{"compound": "Bi3NiTe", "space_group": "P21/m", "method": "r2SCAN+rVV10", "interlayer d-spacing of the bulk [Å]": 8.20, "closest interlayer contact distance [Å]": 3.55}
{"compound": "Ge3AsTe6", "space_group": "P21/m", "method": "r2SCAN+rVV10", "interlayer d-spacing of the bulk [Å]": 11.22, "closest interlayer contact distance [Å]": 3.30}
{"compound": "RhBa2", "space_group": "C2/m", "method": "r2SCAN+rVV10", "interlayer d-spacing of the bulk [Å]": 7.27, "closest interlayer contact distance [Å]": 4.66}